DFT results

Crystal & Symmetry & Theory & Computed band gap [eV] \\
\hline
Rb$_3$Ag$_2$F$_9$ & P$\bar{3}$m1, No. 164 & HSE06 & 2.84 \\